* La2Rh3ZnSi4 (P-4m2), neutral Zn vacancy, 40-atom cell, from the pure elements: r2SCAN+SOC (remark: doubtful: it includes the strain energy of another functional's geometry) formation enthalpy 1.28 eV
* FeMn2S4 (Cm), neutral iron self-interstitial (Fe(i)), 28-atom cell, from the pure elements: r2SCAN meta-GGA (remark: doubtful: it includes the strain energy of another functional's geometry) formation enthalpy 2.35 eV
* AlBa4Zn (P4/mmm), neutral aluminum self-interstitial (Al(i)), 24-atom cell, from the pure elements: DFT (PBEsol) formation enthalpy 0.46 eV
* Al4AsGa4P7 (R3m), neutral aluminum-on-gallium antisite (Al(Ga)) (site 3 of 4), 48-atom cell, from the pure elements: HSE06 hybrid DFT (remark: doubtful: it includes the strain energy of another functional's geometry) formation enthalpy -0.43 eV
* Ge5La8Sn (I-4), neutral lanthanum monovacancy (V(La)) (3-fold site), 28-atom cell, from the pure elements: HSE06 hybrid DFT (remark: doubtful: it includes the strain energy of another functional's geometry) formation enthalpy 4.03 eV
* Al4As3In2Sb3 (P3m1), neutral indium monovacancy (V(In)) (next to 4 As), 48-atom cell, from the pure elements: DFT (PBEsol) formation enthalpy 3.00 eV
* Se2Zr (P63/mmc), neutral zirconium monovacancy (V(Zr)) (site 1 of 2), 36-atom cell, Se-rich: MACE-MPA-0+D3(BJ) (machine-learned potential) formation enthalpy 2.15 eV
* C2GeInSc4 (P-6m2), neutral germanium monovacancy (V(Ge)), 32-atom cell, from the pure elements: DFT (PBEsol) (remark: doubtful) formation enthalpy 1.57 eV
* Ga5InSSe5 (Cm), neutral gallium monovacancy (V(Ga)) (site 2 of 5), 36-atom cell, from the pure elements: rVV10 formation enthalpy 2.77 eV
* CO4Ti8 (P-4m2), neutral titanium monovacancy (V(Ti)) (next to 4 O), 26-atom cell, from the pure elements: DFT-LDA (remark: doubtful: it includes the strain energy of another functional's geometry) formation enthalpy 1.89 eV
* AlPtZn2 (P63/mmc), neutral aluminum monovacancy (V(Al)), 32-atom cell, from the pure elements: HSE06 hybrid DFT (remark: doubtful: it includes the strain energy of another functional's geometry) formation enthalpy 1.92 eV
* CaCuIn2 (Cmcm), neutral Cu vacancy, Cu-rich: r2SCAN meta-GGA formation enthalpy 0.58 eV
* W2SeS3 (P-6m2), neutral S vacancy, site 2g at 0 0 0.31, S-rich: r2SCAN+rVV10 formation enthalpy 3.43 eV
* HfNb2Si2 (P4/mbm), neutral Nb vacancy, Nb-rich: r2SCAN meta-GGA formation enthalpy 3.42 eV
* NiRh5V2 (I4/mmm), neutral vanadium monovacancy (v(V)), V-rich: r2SCAN meta-GGA formation enthalpy 2.92 eV
* Ir7Zn (Fm-3m), neutral carbon interstitial (C(i)), 32-atom cell, Ir-rich: r2SCAN+SOC (remark: doubtful) formation enthalpy 1.64 eV
* AlCdCuS3 (Cm), neutral sulfur monovacancy (V(S)) (next to 2 Al, 1 Cd and 1 Cu), 36-atom cell, from the pure elements: GAM (remark: doubtful: it includes the strain energy of another functional's geometry) formation enthalpy 2.99 eV
* Bi2Ti4O11 (C2/m), neutral Ti vacancy, site 4i at 0.12 0 0.53, Ti-rich: r2SCAN meta-GGA formation enthalpy 12.29 eV
* BaKO4P (Pnma), neutral barium monovacancy (V(Ba)), Ba-rich: r2SCAN meta-GGA formation enthalpy 10.70 eV
* Al2GeO7Si (Cc), neutral oxygen monovacancy (V(O)) (site 3 of 7), 44-atom cell, from the pure elements: MACE-MPA-0 (machine-learned potential) formation enthalpy 6.60 eV
* Nb14RhW (Cmmm), neutral tungsten-on-niobium antisite (W(Nb)) (site 4 of 6), 32-atom cell, from the pure elements: MACE-MPA-0 (machine-learned potential) formation enthalpy 0.27 eV
* Rh9Si2Sn3Y3 (P-62m), neutral tin-on-silicon antisite (Sn(Si)), 34-atom cell, from the pure elements: r2SCAN+D3(BJ) formation enthalpy 1.86 eV
* BaCaLa (P4/nmm), neutral La vacancy, 24-atom cell, from the pure elements: HSE06 hybrid DFT (remark: doubtful: it includes the strain energy of another functional's geometry) formation enthalpy 1.65 eV
* Nb5W (Cmmm), neutral niobium monovacancy (V(Nb)) (next to 8 Nb), 24-atom cell, W-rich: OFR2 (remark: doubtful: it includes the strain energy of another functional's geometry) formation enthalpy 2.99 eV